Calculated properties

PET-OMAD-S (machine-learned potential) predicts that Ti₂WAl₃ [Cmmm, No. 65] has a lowest q = 0 optical phonon frequency ν_opt (minus sign if imaginary) of 176.1 cm-1.

SG4 gives CaMgZn2In [I-4m2] a lowest q = 0 optical phonon frequency ν_opt (minus sign if imaginary) of 95.09 cm-1.

r2SCAN gives Zn4S2SeTe [R3m] a lowest q = 0 optical phonon frequency ν_opt (minus sign if imaginary) of 40.27 cm-1.

PET-OMAD-S (machine-learned potential) gives Zr2S [P63/mmc] (+1.5% uniaxial strain along [0001], other dimensions held) a lowest q = 0 optical phonon frequency ν_opt (minus sign if imaginary) of 62.84 cm-1.

SevenNet-l3i5 (machine-learned potential) gives In₂Ga₂PSb₃ [Cm, No. 8] a lowest q = 0 optical phonon frequency ν_opt (minus sign if imaginary) of 40.21 cm-1.

LDA predicts that Ba2CoAuN [P4/mmm] has a lowest q = 0 optical phonon frequency ν_opt (minus sign if imaginary) of -38.95 cm-1.

SevenNet-0 (machine-learned potential) gives Cu₂InGaSe₂S₂ [Fmm2, No. 42] (ε_[010] = -2.25%, uniaxial) a lowest q = 0 optical phonon frequency ν_opt (minus sign if imaginary) of 55.90 cm-1.

PBEsol predicts that LuAuF₆ [R3̄, No. 148] has a lowest q = 0 optical phonon frequency ν_opt (minus sign if imaginary) of -34.68 cm-1.

PET-MAD-S 1.6 (machine-learned potential) predicts that NbHfC [P3m1, No. 156] has a lowest q = 0 optical phonon frequency ν_opt (minus sign if imaginary) of 139.1 cm-1.

GFN1-xTB (tight binding) gives 2H-tungsten diselenide a lowest q = 0 optical phonon frequency ν_opt (minus sign if imaginary) of 23.78 cm-1.

SOGGA gives CdHgZn₂Te₄ [R3m, No. 160] a lowest q = 0 optical phonon frequency ν_opt (minus sign if imaginary) of 21.52 cm-1.

r2SCAN gives PbCdSn2S4 [P2/m] a lowest q = 0 optical phonon frequency ν_opt (minus sign if imaginary) of -42.54 cm-1.

PBEsol gives VRu₂ [Immm, No. 71] a lowest q = 0 optical phonon frequency ν_opt (minus sign if imaginary) of 85.74 cm-1.

PET-OMAD-S+D3(BJ) (machine-learned potential) predicts that In₃GaTe₂SeS [Cm, No. 8] has a lowest q = 0 optical phonon frequency ν_opt (minus sign if imaginary) of 35.77 cm-1.

HSE06 predicts that SiGe2 [Pnnm] has a lowest q = 0 optical phonon frequency ν_opt (minus sign if imaginary) of 62.81 cm-1.

r2SCAN+D3(BJ) gives HfSnS₃Se [Cm, No. 8] a lowest q = 0 optical phonon frequency ν_opt (minus sign if imaginary) of 21.94 cm-1.